compound & space group & case & functional & remark & result \\
\hline
zincblende BP & - & - & Meep, on r2SCAN with the gap of HSE06 & - & wire-grid ER (365 nm) 0.7 dB; WGP transmittance T at λ = 365 nm 96 % \\
Li3HoSb2 & P-3m1 & Fe on Li's site, site 2d at 1/3 2/3 0.15, in the growth that favours it most & r2SCAN with HSE06 band edges & further charges may be stable & formation energy (charge +2, Fermi level at VBM) 1.69 eV; formation energy (charge +1, Fermi level at VBM) 1.21 eV; formation energy (charge 0, Fermi level at VBM) 0.96 eV \\
Y3RuGa3Ge2 & P-62m & (10-10) surface, 6.0 Å film & DFT (r2SCAN) & - & average nearest-neighbor distance ⟨dNN⟩ 2.695 Å; vertical distance between the film's topmost and bottommost nuclei 4.779 Å; separation of the closest pair of atoms 2.638 Å \\
Mg2Ba3As4 & No. 12 & - & r2SCAN+rVV10 & - & C46 5.1 GPa \\
P-3m1 CaZn2As2(0001) on R-3 CrGeTe3(0001) & - & - & r2SCAN+rVV10 & - & work of separation 0.64 J/m^2; shortest nearest-neighbor distance across the interface 2.80 Å; interfacial dipole -0.49 eV \\
V2AmGdO8 & No. 119 & - & DFT (r2SCAN) & - & electron effective mass me* along the c direction 24 m_e \\
Ca2SrF6 & No. 139 & - & DFT (r2SCAN) & - & calculated smallest valence-to-conduction band separation at the same k-point 7.88 eV \\
(C4H6O4)(CH4N2S)2 & No. 2 & - & r2SCAN+rVV10 & - & electron effective mass at 11° from [111] 2.2 m_e; electron effective mass at 2° from [11−1] 8.1 m_e \\
RbCePo2 & P63/mmc & - & r2SCAN+rVV10 & - & magnitude of the Ce spin magnetic moment with spin-orbit coupling 1.06 Bohr magnetons \\
Hg3CdS3Te & No. 31 & - & PET-OMat-S+D3(BJ) (machine-learned potential) & - & lowest ω_opt(Γ) (< 0 if imaginary) 10.93 1/cm \\
C12H14N2O6P2Zn & P-1 & - & hybrid DFT (HSE06) & - & calculated E_gap 4.03 eV \\
Bi2GeO5 & No. 36 & V_Bi defect & hybrid DFT (HSE06) & further charges may be stable & (2+/3+) triple donor level above the valence band 0.50 eV; (2+/3+) triple donor level below the conduction band 3.29 eV; (+/2+) double donor level above the valence band 0.77 eV; (+/2+) double donor level below the conduction band 3.02 eV; (3−/+) transition level above the valence band 1.33 eV; (3−/+) transition level below the conduction band 2.46 eV \\